Computed values

Compound	Space group	System	Theory	Remark	Result
Bi2O2Te	I4/mmm	gap: HSE06, wavelength: 365, period: 100, width: 30, height: 150	an index that was given by hand	with an index that was given by hand	wire-grid extinction ratio at 365 nm 30.3 dB; wire-grid transmittance at 365 nm 65 %; film's refractive index n at 365 nm 2.86; film's extinction coefficient k at 365 nm 2.27
Na$_{2}$CdTiO$_{4}$	I-4	Pb substitutional on Na (site 2 of 2), x_Pb = 10%	DFT (r2SCAN)	-	net spin moment of the cell 1 μB; largest spin moment on one atom 0.145 μB
NiAs-type MgSe	P63/mmc	at 300 K	DFT (r2SCAN)	-	frequency below which heat is carried in 100 nm grains (50%) 105 cm-1; frequency below which heat is carried in 100 nm grains (90%) 196 cm-1
La$_{4}$IrPdTe$_{2}$	P2/m	neutral Te antisite on the Ir site, 32-atom supercell, referenced to the pure elements	vdW-DF3-opt2	doubtful: it includes the strain energy of another functional's geometry	formation energy -1.70 eV